First-principles data

MgRh<sub>3</sub>Ga<sub>2</sub> (#123); r²SCAN; ħω_p (intraband, unscreened): 4.90 eV; lowest unscreened intraband plasma energy over electric-field directions: 4.32 eV; first (lowest) plasmon energy: 18.89 eV; solar absorptance α<sub>s</sub> (opaque): 45 %; luminous transmittance of a 10 nm thick film: 26 %; width of the hyperbolic region: 0.00 eV
MgZr<sub>3</sub>As<sub>4</sub> (#65); r²SCAN; ħω_p (intraband, unscreened): 4.20 eV; lowest unscreened intraband plasma energy over electric-field directions: 4.03 eV; first (lowest) plasmon energy: 18.06 eV; solar absorptance α<sub>s</sub> (opaque): 54 %; luminous transmittance of a 10 nm thick film: 38 %; width of the hyperbolic region: 0.00 eV
CaRhAl<sub>4</sub>Si<sub>2</sub> (#123); r²SCAN; ħω_p (intraband, unscreened): 3.50 eV; lowest unscreened intraband plasma energy over electric-field directions: 2.54 eV; first (lowest) plasmon energy: 16.00 eV; solar absorptance α<sub>s</sub> (opaque): 47 %; luminous transmittance of a 10 nm thick film: 20 %; width of the hyperbolic region: 0.00 eV
ScHf4N5 (R-3m); r²SCAN; ħω_p (intraband, unscreened): 7.51 eV; lowest unscreened intraband plasma energy over electric-field directions: 6.57 eV; first (lowest) plasmon energy: 3.12 eV; optical transparency window width ΔE above the plasmon: 0.21 eV; localized surface plasmon resonance quality factor −ε<sub>1</sub>/ε<sub>2</sub> at 633 nm: 9.1; solar absorptance α<sub>s</sub> (opaque): 12 %
Mg<sub>4</sub>Au<sub>5</sub>Ge (#123); r²SCAN; ħω_p (intraband, unscreened): 6.69 eV; lowest unscreened intraband plasma energy over electric-field directions: 5.90 eV; first (lowest) plasmon energy: 8.92 eV; localized surface plasmon resonance quality factor −ε<sub>1</sub>/ε<sub>2</sub> at 633 nm: 1.3; solar absorptance α<sub>s</sub> (opaque): 19 %; luminous transmittance of a 10 nm thick film: 19 %
CaC<sub>12</sub> (#191); r2SCAN+rVV10; ħω_p (intraband, unscreened): 5.29 eV; lowest unscreened intraband plasma energy over electric-field directions: 2.53 eV; first (lowest) plasmon energy: 5.83 eV; localized surface plasmon resonance quality factor −ε<sub>1</sub>/ε<sub>2</sub> at 633 nm: 5.7; solar absorptance α<sub>s</sub> (opaque): 34 %; luminous transmittance of a 10 nm thick film: 88 %
Y8As3PS3 (R-3m); r²SCAN; ħω_p (intraband, unscreened): 3.02 eV; lowest unscreened intraband plasma energy over electric-field directions: 2.95 eV; first (lowest) plasmon energy: 16.60 eV; solar absorptance α<sub>s</sub> (opaque): 57 %; luminous transmittance of a 10 nm thick film: 67 %; width of the hyperbolic region: 0.00 eV
Hf6CoSb2 (P-62m); r²SCAN; ħω_p (intraband, unscreened): 3.35 eV; lowest unscreened intraband plasma energy over electric-field directions: 1.64 eV; first (lowest) plasmon energy: 18.33 eV; solar absorptance α<sub>s</sub> (opaque): 46 %; luminous transmittance of a 10 nm thick film: 25 %; width of the hyperbolic region: 0.00 eV
MgZr<sub>2</sub>C (#194); r²SCAN; ħω_p (intraband, unscreened): 3.62 eV; lowest unscreened intraband plasma energy over electric-field directions: 2.46 eV; first (lowest) plasmon energy: 6.12 eV; localized surface plasmon resonance quality factor −ε<sub>1</sub>/ε<sub>2</sub> at 633 nm: 0.25; solar absorptance α<sub>s</sub> (opaque): 48 %; luminous transmittance of a 10 nm thick film: 45 %
NdIr<sub>2</sub>B<sub>2</sub> (#70); r²SCAN; ħω_p (intraband, unscreened): 3.96 eV; lowest unscreened intraband plasma energy over electric-field directions: 3.23 eV; first (lowest) plasmon energy: 12.56 eV; solar absorptance α<sub>s</sub> (opaque): 52 %; luminous transmittance of a 10 nm thick film: 35 %; width of the hyperbolic region: 0.00 eV
Mg<sub>2</sub>Ag<sub>3</sub>Ga (#65); r²SCAN; ħω_p (intraband, unscreened): 7.12 eV; lowest unscreened intraband plasma energy over electric-field directions: 6.34 eV; first (lowest) plasmon energy: 9.55 eV; localized surface plasmon resonance quality factor −ε<sub>1</sub>/ε<sub>2</sub> at 633 nm: 1.0; solar absorptance α<sub>s</sub> (opaque): 22 %; luminous transmittance of a 10 nm thick film: 23 %
Mg2RhGe (R3m); r²SCAN; ħω_p (intraband, unscreened): 5.01 eV; lowest unscreened intraband plasma energy over electric-field directions: 1.34 eV; first (lowest) plasmon energy: 15.21 eV; localized surface plasmon resonance quality factor −ε<sub>1</sub>/ε<sub>2</sub> at 633 nm: 0.47; solar absorptance α<sub>s</sub> (opaque): 40 %
Mg<sub>2</sub>CuAu<sub>4</sub>Sn (#166); r²SCAN; ħω_p (intraband, unscreened): 7.05 eV; lowest unscreened intraband plasma energy over electric-field directions: 6.93 eV; first (lowest) plasmon energy: 11.92 eV; localized surface plasmon resonance quality factor −ε<sub>1</sub>/ε<sub>2</sub> at 633 nm: 0.78; solar absorptance α<sub>s</sub> (opaque): 24 %; luminous transmittance of a 10 nm thick film: 19 %
Zr<sub>2</sub>Cu<sub>2</sub>SnSiAs<sub>2</sub> (#115); r²SCAN; ħω_p (intraband, unscreened): 2.80 eV; lowest unscreened intraband plasma energy over electric-field directions: 1.84 eV; first (lowest) plasmon energy: 17.47 eV; solar absorptance α<sub>s</sub> (opaque): 48 %; luminous transmittance of a 10 nm thick film: 22 %; width of the hyperbolic region: 0.00 eV
VFe<sub>6</sub>Al (#123); r²SCAN; ħω_p (intraband, unscreened): 4.37 eV; lowest unscreened intraband plasma energy over electric-field directions: 3.49 eV; first (lowest) plasmon energy: 16.51 eV; solar absorptance α<sub>s</sub> (opaque): 39 %; luminous transmittance of a 10 nm thick film: 19 %; width of the hyperbolic region: 0.00 eV
Cu<sub>7</sub>GaSi<sub>2</sub> (#139); r²SCAN; ħω_p (intraband, unscreened): 7.28 eV; lowest unscreened intraband plasma energy over electric-field directions: 5.07 eV; first (lowest) plasmon energy: 2.67 eV; optical transparency window width ΔE above the plasmon: 0.00 eV; localized surface plasmon resonance quality factor −ε<sub>1</sub>/ε<sub>2</sub> at 633 nm: 3.4; solar absorptance α<sub>s</sub> (opaque): 22 %